DFT results

Sr2ZrRh4Sb3 (space group P-4m2, #115) by r²SCAN → Rh–Sb nearest-neighbor distance 2.64 Å, Zr–Rh nearest-neighbor distance 2.69 Å, Sr–Sb nearest-neighbor distance 3.36 Å
TiAlN2 (space group I41/amd) by PET-OMat-S (machine-learned potential) → lowest ω_opt(Γ) (< 0 if imaginary) 227.8 cm⁻¹
Ba2TaVO6 (space group I4/mmm, #139), temperature: 300, grain: 50 by Boltzmann equation in the hybrid HSE06 → HSE06 mean relative line width of the phonon modes at 300 K from the Peierls-Boltzmann equation 1.81 %, wave-like tunneling fraction of κL at 300 K from the Boltzmann transport equation with HSE06 5.11 %
belloite (Cu(OH)Cl) by r2SCAN+rVV10 → magnetic moment 0.00 Bohr magnetons per atom
β-Ga2O3 (space group C2/m) by G0W0@r2SCAN → smallest vertical quasi-particle gap at the G₀W₀ level with an r²SCAN reference 4.92 eV, direct QP gap minus fundamental QP gap (G_0W_0 from r2SCAN) 0.08 eV; vs measured: smallest direct gap 4.9 eV (β, ARPES)
CsAlAsH (space group P3m1, #156) by HLE16 → conduction-band effective mass 0.20 m0
CaF2 (space group Fm-3m), Y on Ca's site next to Y on Ca's site by PBE0 → Eb for (Y_Ca-Y_Ca)[+2] from Y_Ca[+1] + Y_Ca[+1] (positive means attraction) -0.51 eV
B4 ZnO, holes by r2SCAN with spin–orbit coupling (remark: The undoped crystal's own electrons and holes change the coefficient by 10 μV/K or more up to 10¹⁸ per cm³ at 900 K, and the second set's often at heavier doping and lower temperature too. Those values hang on the gap, and on giving electrons and holes the same relaxation time. r2SCAN usually makes a gap too narrow. HSE06 gives these bands a gap of 2.52 eV) → maximum PF/τ at 300 K 13 ×10¹⁰ W/(m K² s), maximum PF/τ at 600 K 37 ×10¹⁰ W/(m K² s), maximum PF/τ at 900 K 60 ×10¹⁰ W/(m K² s)
Ta13Nb3 (space group Amm2, #38), point defect V_Nb[0] (next to 2 Nb and 6 Ta), 32-atom cell by r²SCAN → average outward displacement of the defect's nearest neighbors -0.154 Å, max. displacement of host atoms 0.166 Å
C14 ZrAl2 (space group P63/mmc) by r²SCAN → phonon energy at 50% accumulation of the 77 K electrical resistivity 21 meV
Mo6IrCu (space group Pm-3, #200) by HISS → density of states within about 0.2 eV of the Fermi energy 0.916 states/eV per atom
TiTaAl2 (space group P4/mmm, #123) by r²SCAN → bulk modulus 145 GPa
YAg3Sc2Se6 (space group C2/m, #12) by r²SCAN → mean Ag Bader volume 19.6 Å3, mean Y Bader volume 15.0 Å3, mean Sc Bader volume 11.0 Å3, mean Se Bader volume 29.5 Å3
AuSbS2 (space group C2/c) by r2SCAN and r2SCAN+rVV10 → static dielectric constant κ 10.6
LuNb2Al4 (space group I4/mmm), +2% biaxial strain in the (001) plane by r²SCAN → unit-cell edge length a 6.963 Å, cell length c 5.380 Å, theoretical density 5.968 g cm⁻³, nearest-neighbor distance averaged over all atoms 2.744 Å, shortest Lu–X distance (X in the first shell) 3.012 Å, maximum first-shell bond length around lutetium 3.732 Å
Ag3In (space group P-6m2) by DFT-LDA → density of states within about 0.2 eV of the Fermi energy 0.231 states/eV per atom
BiIn2S4 (space group Imma, #74) by r2SCAN+rVV10 → elastic stiffness C11 76.6 GPa, elastic stiffness C12 52.1 GPa, elastic stiffness C13 49.3 GPa, elastic stiffness C22 77.5 GPa, elastic stiffness C23 59.7 GPa, elastic stiffness C33 72.3 GPa
Zr2TiN2 (space group C2/m, #12) by r²SCAN → average partial charge on zirconium by Bader partitioning 1.55 e, average partial charge on titanium by Bader partitioning 0.83 e, average partial charge on nitrogen by Bader partitioning -1.96 e
FeV2O4 (space group Fd-3m) by vdW-DF2 → magnetic moment 0.00 Bohr magnetons per atom; vs measured: saturation moment per atom 0.279 μB (spinel)
LaRhGeO (space group P4/nmm) by HSE → calculated band gap 0.00 eV
Sr6ZnAl (space group Pmmm, #47) by MACE-MPA-0 (machine-learned potential) → energy relative to the ordered I4/mmm structure 4.108 meV per atom
Sr2Pd3Si5 (space group Ibam, #72) by r²SCAN → unscreened free-carrier plasma energy ħω_p 3.49 eV, lowest principal unscreened plasma frequency 2.94 eV, lowest plasmon energy 15.03 eV, plasmonic figure of merit −ε′/ε″ at 633 nm 0.36, total solar absorptance of an opaque surface 40 %, fraction of daylight transmitted by a 10-nm-thick film 37 %
Zn11SiSb9As (space group P1), temperature: 300 by Boltzmann equation in r2SCAN → average lattice thermal conductivity at 300 K from the Boltzmann transport equation with r2SCAN 1.64 W m⁻¹ K⁻¹, lowest directional κL at 300 K (r2SCAN, phonon BTE) 1.46 W m⁻¹ K⁻¹, r2SCAN Boltzmann-transport lattice thermal conductivity anisotropy (highest/lowest direction) at 300 K 1.26, average relative linewidth ⟨Γ/ω⟩ at 300 K from the r2SCAN phonon Boltzmann equation 5.02 %, fractional contribution of intermode tunnelling to κph at T = 300 K from the phonon Boltzmann equation in r2SCAN 12.90 %
PtZn2 (space group P-3m1, #164), on the lattice of PtAu2 by GGA-PBEsol (remark: without LO-TO splitting) → maximum zone-center phonon frequency (no LO-TO splitting) 133 cm⁻¹